## trigonal Au₅CuSn₆ (P-3m1)
GGA-PBEsol results
unit cell volume: 261.4 Å³
number of atoms in the cell: 12

## tetragonal Cd₄Sb₂S (I4/mmm)
WC results
cell volume V (14 atoms): 375.9 Å³
volume per atom: 26.85 Å³

## cubic BaSr₃As₃ (P2₁3)
r2SCAN+rVV10 results
conventional cell volume: 869.7 Å³
number of formula units Z: 4
volume per atom: 31.06 Å³

## Ni3Co4O9 (Imm2)
r2SCAN+U results
conventional cell volume: 306.2 Å³
number of atoms in the cell: 32

## tetragonal HfTiIn (P4/nmm)
PET-OMat-S (machine-learned potential) results
volume of the unit cell: 129.6 Å³
number of atoms in the cell: 6
volume per atom: 21.60 Å³

## A15 Mo₃Al
LAK results
unit cell volume (8 atoms): 125.1 Å³

## CaLa5Sn3 (P63/mcm)
r²SCAN results
cell volume V: 580.7 Å³
number of formula units Z: 2

## orthorhombic Cr₃CAs (Cmcm)
r²SCAN results
cell volume: 251.6 Å³
number of atoms in the cell: 20

## orthorhombic BeCu₂GeS₄ (Ama2)
SevenNet-0 (machine-learned potential) results
cell volume V: 565.8 Å³
number of formula units Z: 4
volume per atom: 17.68 Å³

## tetragonal ZrV₂WN₂ (P4mm)
GGA-PBEsol results
cell volume (6 atoms): 69.79 Å³
volume per atom: 11.63 Å³

## orthorhombic GeS (Pnma)
optB88-vdW results
cell volume V (Z = 4): 177.1 Å³

## hexagonal InTe (P-6m2)
SevenNet-0+D3(BJ) (machine-learned potential) results
conventional cell volume (8 atoms): 283.0 Å³
volume per atom: 35.37 Å³